Simulation summary

Ta2SiGe3 in Amm2 by HSE06 -> conventional cell volume (12 atoms) 187.7 Å³, volume per atom 15.64 Å³